We ran a learned potential, harmonic, on a structure that the potential relaxed and DFT didn't on SrGe7N10 [Pc] (element: Sr) and found that its ratio of the lowest phonon gap's upper edge to its lower (1 if there is no gap) by a learned potential is 1.02, its zero-point energy by a learned potential is 84.1 meV per atom, its vibrational entropy at 298 K by a learned potential is 313 J/(mol K) and its mean frequency of Sr's vibrations by a learned potential is 86 cm⁻¹.
We ran PET-OMat, harmonic, on a structure that the potential relaxed and DFT didn't on yttrium monocarbide (YC) [C2/m, No. 12] and found that its ratio of the lowest phonon gap's upper edge to its lower (1 if there is no gap) by a learned potential is 1.03, its zero-point energy by a learned potential is 55.9 meV per atom and its vibrational entropy at 298 K by a learned potential is 48.2 J/(mol K).
We ran a learned potential, harmonic, on a structure that the potential relaxed and DFT didn't on RbIn2Sn2 [I4/mmm, No. 139] and found that its ratio of the lowest phonon gap's upper edge to its lower (1 if there is no gap) by a learned potential is 1.13, its zero-point energy by a learned potential is 16.4 meV per atom and its vibrational entropy at 298 K by a learned potential is 247.5 J/(mol K).
We ran PET-MAD, harmonic, on a structure that the potential relaxed and DFT didn't on ZnHf2O5 [Pnma, No. 62] and found that its ratio of the lowest phonon gap's upper edge to its lower (1 if there is no gap) by a learned potential is 1, its zero-point energy by a learned potential is 65.5 meV per atom and its vibrational entropy at 298 K by a learned potential is 160.8 J/(mol K).
When Y2RuO5 [C2/m] is calculated with PET-OMat, harmonic, on a structure that the potential relaxed and DFT didn't, the ratio of the lowest phonon gap's upper edge to its lower (1 if there is no gap) by a learned potential is 1, the zero-point energy by a learned potential is 60.1 meV per atom and the vibrational entropy at 298 K by a learned potential is 159.2 J/(mol K).
We ran PET-OMat, harmonic, on a structure that the potential relaxed and DFT didn't on Gd2PdAuSe5 [P-1, No. 2] and found that its ratio of the lowest phonon gap's upper edge to its lower (1 if there is no gap) by a learned potential is 1, its zero-point energy by a learned potential is 23.2 meV per atom and its vibrational entropy at 298 K by a learned potential is 372.6 J/(mol K).
We ran PET-MAD, harmonic, on a structure that the potential relaxed and DFT didn't on Ru2AgP3 [Pm, No. 6] and found that its ratio of the lowest phonon gap's upper edge to its lower (1 if there is no gap) by a learned potential is 1, its zero-point energy by a learned potential is 44.4 meV per atom and its vibrational entropy at 298 K by a learned potential is 156.6 J/(mol K).
When LuNbO3 [Pbcm, No. 57] is calculated with PET-MAD, harmonic, on a structure that the potential relaxed and DFT didn't, the ratio of the lowest phonon gap's upper edge to its lower (1 if there is no gap) by a learned potential is 1, the zero-point energy by a learned potential is 64.1 meV per atom and the vibrational entropy at 298 K by a learned potential is 96.0 J/(mol K).
We ran a learned potential, harmonic, on a structure that the potential relaxed and DFT didn't on Ca2DyTaO6 [Pc, No. 7] and found that its ratio of the lowest phonon gap's upper edge to its lower (1 if there is no gap) by a learned potential is 1.11, its zero-point energy by a learned potential is 61.4 meV per atom and its vibrational entropy at 298 K by a learned potential is 214 J/(mol K).
Experimentally, Ca2SiO4 (P21/c) has a standard entropy of 127.6 J/(mol K) (larnite, 298 K). When β-calcium orthosilicate (Ca2SiO4) [P21/c, No. 14] is calculated with a learned potential, harmonic, on a structure that the potential relaxed and DFT didn't, the ratio of the lowest phonon gap's upper edge to its lower (1 if there is no gap) by a learned potential is 1.06, the zero-point energy by a learned potential is 77.1 meV per atom and the vibrational entropy at 298 K by a learned potential is 123.9 J/(mol K).
When ScWAs3 [Cm, No. 8] is calculated with PET-MAD, harmonic, on a structure that the potential relaxed and DFT didn't, the ratio of the lowest phonon gap's upper edge to its lower (1 if there is no gap) by a learned potential is 1, the zero-point energy by a learned potential is 31.1 meV per atom and the vibrational entropy at 298 K by a learned potential is 165.0 J/(mol K).
When SrInO2(NO2) [P-1, No. 2] is calculated with PET-MAD, harmonic, on a structure that the potential relaxed and DFT didn't, the ratio of the lowest phonon gap's upper edge to its lower (1 if there is no gap) by a learned potential is 1.53, the zero-point energy by a learned potential is 69.6 meV per atom and the vibrational entropy at 298 K by a learned potential is 164.5 J/(mol K).
In experiments on Sr2Nb2O7 (Cmc21), the standard entropy is 238.5 J/(mol K) (298.15 K, low-temperature heat capacity). When strontium pyroniobate (Sr2Nb2O7) [Ima2, No. 46] is calculated with a learned potential, harmonic, on a structure that the potential relaxed and DFT didn't, the ratio of the lowest phonon gap's upper edge to its lower (1 if there is no gap) by a learned potential is 1.13, the zero-point energy by a learned potential is 62.7 meV per atom and the vibrational entropy at 298 K by a learned potential is 239 J/(mol K).
When La2TeO6 [P212121] is calculated with PET-OMat, harmonic, on a structure that the potential relaxed and DFT didn't, the ratio of the lowest phonon gap's upper edge to its lower (1 if there is no gap) by a learned potential is 1.06, the zero-point energy by a learned potential is 59.0 meV per atom and the vibrational entropy at 298 K by a learned potential is 204.3 J/(mol K).
When MgSnAsP [I212121, No. 24] is calculated with a learned potential, harmonic, on a structure that the potential relaxed and DFT didn't, the ratio of the lowest phonon gap's upper edge to its lower (1 if there is no gap) by a learned potential is 1.05, the zero-point energy by a learned potential is 38.6 meV per atom and the vibrational entropy at 298 K by a learned potential is 122.8 J/(mol K).
When CoPb [P4/nmm, No. 129] is calculated with PET-OMat, harmonic, on a structure that the potential relaxed and DFT didn't, the ratio of the lowest phonon gap's upper edge to its lower (1 if there is no gap) by a learned potential is 1, the zero-point energy by a learned potential is 21.6 meV per atom and the vibrational entropy at 298 K by a learned potential is 93.6 J/(mol K).